| compound | space group | system | theory | result |
|---|---|---|---|---|
| MgCd2Cl6 | C2/m | - | G0W0+BSE | electron–hole binding energy of the lowest direct excitonic state 0.753 eV; refractive index at λ = 589 nm from the Bethe–Salpeter equation 1.896 |
| AsP3 | Pm | sheet, 1 layer | HSE06+BSE | electron–hole binding energy of the lowest direct excitonic state 0.723 eV; energy of the lowest optically active exciton 1.939 eV |